DFT results

Calculations on FeCrB2 in Amm2 with r²SCAN yield an E_above_hull of 0.0 meV per atom, an E_coh per atom of 5.48 eV atom⁻¹, a density of states at the Fermi energy of 0.33 per eV per atom, a band value of the electronic specific heat coefficient of 3.08 mJ/(mol K²) and a ρ_calc of 6.54 g/cm3.
Calculations on SnIn2Ba2 in C2/m with r²SCAN yield an E_above_hull of 89 meV per atom, an E_coh per atom of 3.07 eV atom⁻¹, a density of states at the Fermi energy of 0.39 per eV per atom, a band value of the electronic specific heat coefficient of 4.60 mJ/(mol K²), a ρ_calc of 5.46 g/cm3 and a heat of formation with spin-orbit effects included of -0.647 eV atom⁻¹.
With r²SCAN, we obtain for Mn3IrSi in P213 an E_above_hull of 0.0 meV per atom, an E_coh per atom of 4.78 eV atom⁻¹, a density of states at the Fermi energy of 0.43 per eV per atom, a band value of the electronic specific heat coefficient of 5.05 mJ/(mol K²), a ρ_calc of 9.20 g/cm3 and a heat of formation with spin-orbit effects included of -0.480 eV atom⁻¹.
Calculations on GaCu2Co2Sb in P-6m2 with PBEsol+DMFT yield a Sommerfeld coefficient γ of 15.474 mJ/(mol K²).
Calculations on Ca(H2PO2)2 in C2/c with r2SCAN+rVV10 yield a CV at 50 K of 36 J/(mol K), a CV at 100 K of 77 J/(mol K), a CV at 200 K of 118 J/(mol K), a CV at 298 K of 145 J/(mol K), a CV at 600 K of 202 J/(mol K) and a CV at 1000 K of 236 J/(mol K).
Calculations on a-Ga-Si-W-In-O (cation ratio Ga:Si:W:In = 42:30:20:8) with r2SCAN+rVV10 (remark: a learned potential made the glass; the cells have voids) yield a phonon entropy Sph (T = 300 K) of 2.27 k_B per atom and a ZPVE of 81.9 meV per atom.
With r²SCAN, we obtain for CuNbP2O8 in P2_1/m a phonon contribution to the entropy (T = 50 K) of 17 J/(mol K), a phonon contribution to the entropy (T = 100 K) of 55 J/(mol K), a phonon contribution to the entropy (T = 200 K) of 137 J/(mol K), a phonon contribution to the entropy (T = 298 K) of 206 J/(mol K), a phonon contribution to the entropy (T = 600 K) of 368 J/(mol K) and a phonon contribution to the entropy (T = 1000 K) of 508 J/(mol K).
With r²SCAN, we obtain for Mg10Si3O14F4 in Pnnm a CV at 50 K of 25 J/(mol K), a CV at 100 K of 140 J/(mol K), a CV at 200 K of 391 J/(mol K), a CV at 298 K of 536 J/(mol K), a CV at 600 K of 698 J/(mol K) and a CV at 1000 K of 744 J/(mol K).
With r²SCAN, we obtain for CoFe2La8 in P-1 an E_above_hull of 189 meV per atom, an E_coh per atom of 3.99 eV atom⁻¹, a density of states at the Fermi energy of 0.82 per eV per atom, a band value of the electronic specific heat coefficient of 21.2 mJ/(mol K²) and a ρ_calc of 6.28 g/cm3.
With r²SCAN, we obtain for Zr2PS in R3m an E_above_hull of 100 meV per atom, an E_coh per atom of 6.04 eV atom⁻¹, a density of states at the Fermi energy of 0.68 per eV per atom, a band value of the electronic specific heat coefficient of 6.36 mJ/(mol K²) and a ρ_calc of 5.53 g/cm3.
As measured, unstrained FeB (Pnma) has a Sommerfeld coefficient of 10.33 mJ/(mol K²). Calculations on iron monoboride (FeB) in P-6m2 (+1.5% [1-100] uniaxial strain, lateral dimensions fixed) with PBEsol+DMFT yield a Sommerfeld coefficient γ of 2.786 mJ/(mol K²).
With r²SCAN, we obtain for InCuY in P-62m a gravimetric heat capacity (T = 300 K) of 0.281 kJ/(kg K) and an electronic heat capacity of 0.9 J/(mol K).
With PBEsol+DMFT, we obtain for ScNi2Al5 in Immm a Sommerfeld coefficient γ of 5.984 mJ/(mol K²).
With PBEsol+DMFT, we obtain for Mo2SnCGe2 in I-4m2 a Sommerfeld coefficient γ of 9.024 mJ/(mol K²).
With r²SCAN, we obtain for Co3Fe in Pnma an E_above_hull of 134 meV per atom, an E_coh per atom of 4.69 eV atom⁻¹, a density of states at the Fermi energy of 0.92 per eV per atom, a band value of the electronic specific heat coefficient of 8.64 mJ/(mol K²) and a ρ_calc of 8.73 g/cm3.
Calculations on Cu4Sr2GeAs3 in P-4m2 with r²SCAN yield an E_above_hull of 14 meV per atom, an E_coh per atom of 3.74 eV atom⁻¹, a density of states at the Fermi energy of 0.32 per eV per atom, a band value of the electronic specific heat coefficient of 7.4 mJ/(mol K²) and a ρ_calc of 6.53 g/cm3.
With PBEsol, we obtain for CoPt3Si8 in Pm-3m a mean coefficient of linear thermal expansion at room temperature of 7.950 ×10⁻⁶ K⁻¹, an overall Grueneisen parameter (T = 300 K) of 1.723, a Cp at room temperature of 265.7 J/(mol K) and a S at 298.15 K of 296.5 J/(mol K).
Calculations on vanadium monoselenide (VSe) in P6_3/mmc with r²SCAN yield a phonon contribution to the entropy (T = 50 K) of 4.4 J/(mol K), a phonon contribution to the entropy (T = 100 K) of 18.4 J/(mol K), a phonon contribution to the entropy (T = 200 K) of 44.2 J/(mol K), a phonon contribution to the entropy (T = 298 K) of 62.2 J/(mol K), a phonon contribution to the entropy (T = 600 K) of 96.0 J/(mol K) and a phonon contribution to the entropy (T = 1000 K) of 121.2 J/(mol K).
With PBEsol, we obtain for HfCaN2 in R-3m a S at 298.15 K of 77.32 J/(mol K).
Calculations on NiSc2Sb in Amm2 with PBEsol+DMFT yield a Sommerfeld coefficient γ of 5.528 mJ/(mol K²).
With r²SCAN, we obtain for Y2EuS3 in P-3m1 an E_above_hull of 1 meV per atom, an E_coh per atom of 5.55 eV atom⁻¹, a density of states at the Fermi energy of 0.35 per eV per atom, a band value of the electronic specific heat coefficient of 4.98 mJ/(mol K²) and a ρ_calc of 5.30 g/cm3.
Calculations on Cr2F7 in Imma with r2SCAN+U yield a CV at 50 K of 32.4 J/(mol K), a CV at 100 K of 78.3 J/(mol K), a CV at 200 K of 143.1 J/(mol K), a CV at 298 K of 176.4 J/(mol K), a CV at 600 K of 209.7 J/(mol K) and a CV at 1000 K of 218.7 J/(mol K).
With r²SCAN, we obtain for ZrScB24 in R-3m an E_above_hull of 9 meV per atom, an E_coh per atom of 6.32 eV atom⁻¹, a density of states at the Fermi energy of 0.09 per eV per atom, a band value of the electronic specific heat coefficient of 5.5 mJ/(mol K²) and a ρ_calc of 3.25 g/cm3.
With r²SCAN, we obtain for WYN3 in R3c a CV at 50 K of 16.5 J/(mol K), a CV at 100 K of 41.5 J/(mol K), a CV at 200 K of 74.5 J/(mol K), a CV at 298 K of 93.0 J/(mol K), a CV at 600 K of 114.0 J/(mol K) and a CV at 1000 K of 120.5 J/(mol K).